GGA-PBEsol run on InGa₆As₇ in #160 (remark: without LO-TO splitting) finished: highest-frequency Γ mode without LO–TO splitting = 273 1/cm
r²SCAN+D3(BJ) run on C₈H₁₂O₄ in #2, at 8 GPa (remark: without LO-TO splitting) finished: highest-frequency Γ mode without LO–TO splitting = 3606 1/cm
r²SCAN run on PtIn₇GeO₈ in #216 (remark: has imaginary modes; without LO-TO splitting) finished: highest-frequency Γ mode without LO–TO splitting = 726 1/cm
GGA-PBEsol run on CaSnSeTe in Pmm2 (remark: without LO-TO splitting) finished: highest-frequency Γ mode without LO–TO splitting = 195 1/cm